First-principles data

Q: What does LDA give for α-Ti (space group P63/mmc)?
A: The DOS within ~0.2 eV of E_F is 1.063 states/eV per atom and the mean Fermi velocity ⟨v_F⟩ is 2.739 10⁵ m/s.

Task: estimate the r2SCAN result for the Y-Au compound YAu (space group No. 221) (cell parameters taken from ScAu).
Answer: DOS within ~0.2 eV of E_F 0.543 states/eV per atom and mean Fermi velocity ⟨v_F⟩ 6.917 10⁵ m/s

Q: What does PBE give for MgAlSi (space group P4/nmm) (on the lattice of NaAlSi)?
A: The DOS within ~0.2 eV of E_F is 0.413 states/eV per atom.

Task: estimate the PBEsol result for L12-ordered CuAu3 (cell parameters taken from LiAu3) (remark: doubtful).
Answer: DOS within ~0.2 eV of E_F 0.323 states/eV per atom

Q: What does rev-vdW-DF2 give for a film with its surfaces parallel to the (11-20) planes of zirconium diboride (thickness ≈ 8 Å)?
A: The DOS within ~0.2 eV of E_F is 0.461 states/eV per atom.

Task: estimate the r2SCAN result for hcp lutetium (-2% [0001] uniaxial strain).
Answer: DOS within ~0.2 eV of E_F 1.563 states/eV per atom, mean Fermi velocity ⟨v_F⟩ 3.279 10⁵ m/s, direction-averaged Drude plasma frequency 4.260 eV, in-plane Drude plasma frequency 3.572 eV, c-axis Drude plasma frequency 5.377 eV and product of resistivity and electron mean free path, averaged over directions 9.934 10⁻¹⁶ Ω m²

Task: estimate the LDA result for cubic zirconium carbide.
Answer: DOS within ~0.2 eV of E_F 0.152 states/eV per atom and mean Fermi velocity ⟨v_F⟩ 5.637 10⁵ m/s

Q: What does WC give for iridium palladium nickel germanide (IrPdNi2Ge4) (space group No. 6) (remark: doubtful: the average over energy may be far from the value at the Fermi level itself, and can even change the other way)?
A: The DOS within ~0.2 eV of E_F is 0.327 states/eV per atom.

Q: What does PBE give for Ni2Ga3 (space group P-3m1)?
A: The DOS within ~0.2 eV of E_F is 0.288 states/eV per atom.

Q: What does PBE give for lutetium copper silicide (LuCu2Si2) (space group No. 139) (cell parameters taken from CaCu2Si2)?
A: The DOS within ~0.2 eV of E_F is 0.237 states/eV per atom.

Q: What does r2SCAN give for cubic Laves phase ScAl2?
A: The DOS within ~0.2 eV of E_F is 0.576 states/eV per atom.

Q: What does PBEsol give for TaRuN (space group P4/nmm)?
A: The DOS within ~0.2 eV of E_F is 0.718 states/eV per atom, the polycrystalline shear modulus in the Voigt-Reuss-Hill approximation is 165.9 GPa, the E_Hill is 424.6 GPa, the c11 is 555.0 GPa, the c12 is 281.8 GPa and the c13 is 195.8 GPa.

Task: estimate the vdW-DF-cx result for Ti2GeSi3 (space group No. 5).
Answer: DOS within ~0.2 eV of E_F 0.369 states/eV per atom

Task: estimate the PBEsol result for vanadium niobium nitride (V3NbN4) (space group No. 123).
Answer: DOS within ~0.2 eV of E_F 0.761 states/eV per atom

Q: What does WC give for fcc platinum (5 GPa)?
A: The DOS within ~0.2 eV of E_F is 1.757 states/eV per atom, the mean Fermi velocity ⟨v_F⟩ is 4.381 10⁵ m/s, the direction-averaged Drude plasma frequency is 8.916 eV and the product of resistivity and electron mean free path, averaged over directions is 3.448 10⁻¹⁶ Ω m².
Experimentally, Pt (fcc, Fm-3m) at ambient pressure has a plasma energy of 5.15 eV (optical).

Task: estimate the PBEsol result for the Ir-Rh-Ni-Al compound IrRhNiAl3 (space group No. 99).
Answer: DOS within ~0.2 eV of E_F 0.422 states/eV per atom, polycrystalline shear modulus in the Voigt-Reuss-Hill approximation 88.96 GPa, E_Hill 233.8 GPa, c11 304.9 GPa, c12 146.6 GPa and c13 183.4 GPa